Computed values

1. ordered Ba0.5Sr0.5Au2O2 (I-4m2): MACE-MPA-0 (machine-learned potential) highest zone-centre vibration of the computed cell 505.6 cm⁻¹
2. HfGeS (P4/nmm): DFT (r2SCAN) highest zone-centre vibration of the computed cell 318.5 cm⁻¹
3. SrCaTi2O6 (Imm2): DFT (r2SCAN) highest zone-centre vibration of the computed cell 829.3 cm⁻¹
4. YAP (yttrium orthoaluminate): DFT (r2SCAN) highest zone-centre vibration of the computed cell 737.5 cm⁻¹
5. In2GeS (I-42d): DFT (r2SCAN) highest zone-centre vibration of the computed cell 245.3 cm⁻¹
6. CdI2-type hafnium diselenide: r2SCAN+D3(BJ) highest zone-centre vibration of the computed cell 222.9 cm⁻¹
7. CsKTe (F-43m): r2SCAN+D3(BJ)-ATM highest zone-centre vibration of the computed cell 99.62 cm⁻¹
8. YBiSe2F2 (Pm): HSE06+D3(BJ) highest zone-centre vibration of the computed cell 380.5 cm⁻¹, energy of mixing from BiSeF and YSeF in the P3m1 structure -13.75 meV/atom